When ternary skutterudite Ge₃Ir₂Se₃ (R3̄) is calculated with DD-r2SCANH with spin-orbit coupling, the calculated band gap is 1.35 eV. We ran DFT-PBEsol on rhombohedral Cs₂LuScSe₄ (R3̄m) and found that its harmonic mean of the directional hole effective masses is 0.385 m₀, its Voigt–Reuss–Hill shear modulus is 25.16 GPa, its Hill-averaged Young's modulus is 62.70 GPa, its C11 is 72.81 GPa and its C12 is 20.57 GPa. When orthorhombic Cr₂RuIr₅ (Amm2) is calculated with DFT-r2SCAN, the μ_0M is 0.16 T and the spin polarization at the Fermi level is 16 %. We ran DFT-r2SCAN on monoclinic Ba(O₂)₃ (C2/c) and found that its α_a (300 K) is 92.0 ×10⁻⁶ K⁻¹, its coefficient of linear thermal expansion (CLTE) parallel to b at 300 K is 48.0 ×10⁻⁶ K⁻¹ and its α_c(300 K) is 11.6 ×10⁻⁶ K⁻¹. We ran HSE06+SOC on electron carriers in monoclinic Ag₂MgP₂S₆ (C2/c) and found that its maximum S²σ/τ at 300 K is 6.7 ×10¹⁰ W/(m K² s), its maximum S²σ/τ at 600 K is 16 ×10¹⁰ W/(m K² s) and its maximum S²σ/τ at 900 K is 26 ×10¹⁰ W/(m K² s). We ran DFT-r2SCAN on orthorhombic SrAg₂VS₄ (I222) and found that its Ag 4d PDOS at E_F (states/eV/Ag atom) is 0.068, its Sr 4d PDOS at E_F (states/eV/Sr atom) is 0.061, its V 3d PDOS at E_F (states/eV/V atom) is 1.39 and its S 3p PDOS at E_F (states/eV/S atom) is 0.20. We ran BEEF-vdW on monoclinic K₂Lu₄TaNbO₁₂ (Cm) (remark: doubtful) and found that its harmonic mean of the directional hole effective masses is 2.214 m₀. We ran DFT-r2SCAN on tetragonal SrY₂F₈ (P4/mmm) and found that its m_e* in the ab plane is 1.0 m₀ and its electron mass parallel to the c-axis is 0.86 m₀. We ran DFT-PBEsol on orthorhombic ordered SnS₁.₅Se₀.₅ (Ima2) (-2% (001) biaxial strain) and found that its frequency of the lowest Γ-point optical mode (negative values denote imaginary frequencies) is 51.16 1/cm, its isotropic average of the lattice thermal conductivity tensor at 300 K is 5.096 W/(m K) and its mean phonon thermal conductivity κ_ph at 300 K, excluding phonon-isotope scattering is 5.170 W/(m K). When rhombohedral LaHBrI (R3m) is calculated with HSE06+D3, the calculated minimum vertical band gap is 4.497 eV. When orthorhombic BeMn₂O₃ (Imm2) is calculated with r2SCAN+rVV10 (remark: not the ground state), the net magnetic moment μ is 1.67 Bohr magnetons per atom. We ran r2SCAN+D3(BJ)-ATM on orthorhombic ordered Zn₀.₅Cd₀.₅I₂ (P222₁) (constrained to the ZnCdAt₄ lattice) and found that its calculated band gap is 3.17 eV. When cubic K₂TcCl₆ (potassium hexachlorotechnetate(IV)) (Fm3̄m) is calculated with r2SCAN+rVV10, the energy above the convex hull is 0.0 meV/atom, the cohesion energy is 3.53 eV per atom and the ρ is 2.82 g/cc. We ran DFT-r2SCAN on melt-quenched amorphous Si₅₀N₃₅H₁₅ (2.273 g/cc) (remark: a learned potential made the glass) and found that its ε_s is 9.184. We ran DFT (LDA) on tetragonal TaMo₃ (P4/nmm) and found that its electronic DOS in a window of about ±0.2 eV centered on the Fermi energy is 0.454 states/eV per atom. When trigonal Ge₂As₂Te₅ (P3̄m1) is calculated with DFT-HSE06, the calculated band gap is 0.48 eV.